tetragonal AgAlSiTe4 [I-4] by r²SCAN+rVV10 => isochoric heat capacity (50 K) 75.6 J/(mol K), isochoric heat capacity (100 K) 118.3 J/(mol K), isochoric heat capacity (200 K) 151.9 J/(mol K), isochoric heat capacity (298 K) 163.1 J/(mol K), isochoric heat capacity (600 K) 171.5 J/(mol K), isochoric heat capacity (1000 K) 173.6 J/(mol K)
monoclinic Cu2AlS3 [Cc] by r²SCAN => energy above hull 3 meV/atom, cohesive energy 4.12 eV/atom, states at Fermi level 0.56 per eV per atom, unenhanced Sommerfeld coefficient 7.92 mJ/(mol K²), density 3.83 g/cm³
monoclinic CuHg3AlO5 [P21] by PET-OMat, harmonic, at constant volume, on a structure that the potential relaxed and DFT didn't => harmonic heat capacity at 298 K by a learned potential 201 J/(mol K)
monoclinic ScSbSe2 [P21/m] by PET-MAD, harmonic, on a structure that the potential relaxed and DFT didn't => ratio of the lowest phonon gap's upper edge to its lower (1 if there is no gap) by a learned potential 1, zero-point energy by a learned potential 26.6 meV per atom, vibrational entropy at 298 K by a learned potential 153.6 J/(mol K)
cubic YCo3C [Pm-3m] by r²SCAN => energy above hull 192 meV/atom, cohesive energy 5.22 eV/atom, states at Fermi level 0.40 per eV per atom, unenhanced Sommerfeld coefficient 4.70 mJ/(mol K²), density 7.46 g/cm³
TaPd [P4/nmm] by r²SCAN => energy above hull 0.0 meV/atom, cohesive energy 6.40 eV/atom, states at Fermi level 0.48 per eV per atom, unenhanced Sommerfeld coefficient 2.28 mJ/(mol K²), density 14.56 g/cm³, formation energy with spin-orbit coupling -0.377 eV/atom
trigonal SrTiTeO6 [P-31c] by r²SCAN, harmonic, at constant volume => harmonic heat capacity at 298 K by r2SCAN 165.6 J/(mol K)
RbIn(SeO3)2 [Pnma] by r²SCAN => vibrational entropy (50 K) 32 J/(mol K), vibrational entropy (100 K) 90 J/(mol K), vibrational entropy (200 K) 184 J/(mol K), vibrational entropy (298 K) 255 J/(mol K), vibrational entropy (600 K) 406 J/(mol K), vibrational entropy (1000 K) 527 J/(mol K)
orthorhombic Na2CuSe2 [Cmc21] by r²SCAN => energy above hull 56 meV/atom, cohesive energy 3.03 eV/atom, states at Fermi level 0.71 per eV per atom, unenhanced Sommerfeld coefficient 8.40 mJ/(mol K²), density 4.00 g/cm³
orthorhombic RhPd2Sn2 [Cmc21] by r²SCAN => energy above hull 45 meV/atom, cohesive energy 4.50 eV/atom, states at Fermi level 0.42 per eV per atom, unenhanced Sommerfeld coefficient 5.00 mJ/(mol K²), density 10.68 g/cm³, formation energy with spin-orbit coupling -0.461 eV/atom
Zr4Pt2N [Fd-3m], element: Pt by PBEsol, harmonic, at constant volume => harmonic heat capacity at 298 K by PBEsol 159.6 J/(mol K)
TbCoSn [Pnma] by r²SCAN => energy above hull 64 meV/atom, states at Fermi level 0.51 per eV per atom, unenhanced Sommerfeld coefficient 3.57 mJ/(mol K²), density 8.82 g/cm³, net moment without 4f moments 0.00 μB per formula unit, formation energy with spin-orbit coupling -0.509 eV/atom
CrN [I4/m], (110) surface, 15.9 Å film by PBEsol+DMFT => electronic heat capacity coefficient γ 8.352 mJ/(mol K²)
hexagonal AuCoSe2 [P63/mmc], constrained to the AuCoS2 lattice by PBEsol+DMFT => electronic heat capacity coefficient γ 2.444 mJ/(mol K²)
orthorhombic Y2PdSi [Amm2] by r²SCAN => energy above hull 13 meV/atom, cohesive energy 5.15 eV/atom, states at Fermi level 0.45 per eV per atom, unenhanced Sommerfeld coefficient 4.20 mJ/(mol K²), density 5.75 g/cm³
hexagonal Sc4SbTe3 [P63/mmc], element: Te by r²SCAN+rVV10, harmonic, at constant volume => harmonic heat capacity at 298 K by r2SCAN 190.4 J/(mol K)
AgCuNiF6 [P-31c] by r²SCAN+U => isochoric heat capacity (50 K) 40.5 J/(mol K), isochoric heat capacity (100 K) 96.3 J/(mol K), isochoric heat capacity (200 K) 166.5 J/(mol K), isochoric heat capacity (298 K) 193.5 J/(mol K), isochoric heat capacity (600 K) 216.0 J/(mol K), isochoric heat capacity (1000 K) 221.4 J/(mol K)
AgPuO4 [Cmmm] by r²SCAN => energy above hull 50 meV/atom, cohesive energy 4.71 eV/atom, states at Fermi level 0.10 per eV per atom, unenhanced Sommerfeld coefficient 1.38 mJ/(mol K²), density 8.17 g/cm³, formation energy with spin-orbit coupling -1.873 eV/atom
rhombohedral Rb2Pa3UO12 [R-3m] by r²SCAN => energy above hull 126 meV/atom, cohesive energy 6.58 eV/atom, states at Fermi level 0.52 per eV per atom, unenhanced Sommerfeld coefficient 22.3 mJ/(mol K²), density 5.92 g/cm³, formation energy with spin-orbit coupling -3.286 eV/atom
monoclinic Mg17InAl11 [Cm] by r²SCAN => energy above hull 9 meV/atom, cohesive energy 2.47 eV/atom, states at Fermi level 0.31 per eV per atom, unenhanced Sommerfeld coefficient 21.5 mJ/(mol K²), density 2.36 g/cm³
orthorhombic HfGe3O8 [Cmmm] by PET-OMAD-S (machine-learned potential) => lowest optical phonon at the zone centre (negative if imaginary) 75.27 cm⁻¹, mean linear thermal expansion coefficient at 300 K 4.450 10⁻⁶/K, mean Grüneisen parameter at 300 K 0.966, heat capacity at constant pressure at 300 K 220.0 J/(mol K), entropy at 298.15 K 200.4 J/(mol K)
FeCoP4 [P2/m] by r²SCAN => energy above hull 33 meV/atom, cohesive energy 4.28 eV/atom, states at Fermi level 0.13 per eV per atom, unenhanced Sommerfeld coefficient 1.80 mJ/(mol K²), density 5.15 g/cm³
RbCoMnSe3 [P21/m] by r²SCAN => energy above hull 57 meV/atom, cohesive energy 3.53 eV/atom, states at Fermi level 0.18 per eV per atom, unenhanced Sommerfeld coefficient 2.52 mJ/(mol K²), density 4.50 g/cm³
triclinic Li2CuW2O8 [P-1] by r²SCAN => isochoric heat capacity (50 K) 34 J/(mol K), isochoric heat capacity (100 K) 91 J/(mol K), isochoric heat capacity (200 K) 186 J/(mol K), isochoric heat capacity (298 K) 238 J/(mol K), isochoric heat capacity (600 K) 296 J/(mol K), isochoric heat capacity (1000 K) 313 J/(mol K)